First-principles data

At the LAK level, NiSi2 (Fm-3m) shows a unit cell volume of 159.2 Å³, a number of atoms in the cell of 12 and a volume per atom of 13.26 Å³. At the DFT (PBEsol) level, tetragonal MgZnHf₄N₆I₂ (I4/mmm) shows a unit cell volume of 411.3 Å³, a number of formula units Z of 2 and a volume per atom of 14.69 Å³. At the DFT (r2SCAN) level, orthorhombic Sr₂In intermetallic (Cmcm) shows a unit cell volume of 483.7 Å³ and a number of formula units Z of 4. At the r2SCAN+U level, triclinic NaFe(PO₄)(OH) (P1̄) shows a unit cell volume (18 atoms) of 186.5 Å³ and a volume per atom of 10.36 Å³. At the r2SCAN+D3(BJ) level, InSbO2 (R-3m) shows a unit cell volume (hexagonal axes, Z = 3) of 190.2 Å³. At the DFT (r2SCAN) level, ThAu2Be2 (I4/mmm) shows a unit cell volume (10 atoms) of 173.9 Å³. According to DFT (r2SCAN), ThAgPO (R-3m) has a unit cell volume (hexagonal axes) of 446.6 Å³ and a number of formula units Z of 6. At the B1WC level, cubic cesium lithium bismuth chloride Cs₂LiBiCl₆ (Fm3̄m) shows a unit cell volume (40 atoms) of 1153 Å³.